In(101) (I4/mmm) on YScO₃(001) (Pnma) | r2SCAN+rVV10 | shortest distance across: 2.24 Å | interface dipole: 0.61 eV